DFT (r2SCAN) gives hexagonal Hf₃MnSn₂Zr₃ (P6̄2m) a normalized volume derivative of the magnetic moment, (V/M)(dM/dV) of 1.53.